First-principles data

r²SCAN predicts that YCo2P2 (I4/mmm) (under biaxial strain of -2.4% in the (100) plane) has a lowest ω_opt(Γ) (< 0 if imaginary) of 173.3 cm⁻¹. r²SCAN predicts that Sn4S2SeTe (Cm) has a lowest ω_opt(Γ) (< 0 if imaginary) of 41.90 cm⁻¹. MACE-MPA-0 (machine-learned potential) predicts that RuNi2Ga3 (P4/mmm) has a lowest ω_opt(Γ) (< 0 if imaginary) of 83.87 cm⁻¹. r²SCAN gives YGe2NbO8 (I-4m2) a lowest ω_opt(Γ) (< 0 if imaginary) of 84.89 cm⁻¹, a mean phonon thermal conductivity κph at a temperature of 300 K of 9.415 W m⁻¹ K⁻¹, a 300 K lattice thermal conductivity (LTC) transverse to the c axis of 8.903 W m⁻¹ K⁻¹, a κL,c(300 K) of 10.44 W m⁻¹ K⁻¹ and a Tr(κL)/3 at room temperature with zero isotopic mass variance of 9.464 W m⁻¹ K⁻¹. r²SCAN predicts that YScV2O8 (I-4) (under biaxial strain of -1.5% in the (001) plane) has a lowest ω_opt(Γ) (< 0 if imaginary) of 153.3 cm⁻¹, a mean high-frequency relative permittivity of 5.057, a direction-averaged n(0) of 2.249 and a birefringence (ne − no) of -0.125. PET-OMAD-S (machine-learned potential) gives Mg2LaZn4 (I4/mmm) a lowest ω_opt(Γ) (< 0 if imaginary) of 29.00 cm⁻¹. Tersoff (force field) predicts that ordered Si0.3Ge0.7 (R3m) (under biaxial strain of +2% in the (0001) plane) has a lowest ω_opt(Γ) (< 0 if imaginary) of 62.30 cm⁻¹. GGA-PBEsol gives In4As3Bi (Amm2) a lowest ω_opt(Γ) (< 0 if imaginary) of 20.01 cm⁻¹. PET-OMat-S (machine-learned potential) gives α-TiPt (ε = +4.5% along [001], all other strain components zero) a lowest ω_opt(Γ) (< 0 if imaginary) of 55.92 cm⁻¹. Stillinger-Weber (force field) predicts that Zn6S5Te (Cm) has a lowest ω_opt(Γ) (< 0 if imaginary) of 71.93 cm⁻¹. GGA-PBEsol gives WAlO4 (C2/m) (under biaxial strain of -1% in the (001) plane) a lowest ω_opt(Γ) (< 0 if imaginary) of 152.8 cm⁻¹. optB88-vdW predicts that ZrTi2Se6 (R-3) (under biaxial strain of +4.5% in the (0001) plane) has a lowest ω_opt(Γ) (< 0 if imaginary) of 24.15 cm⁻¹.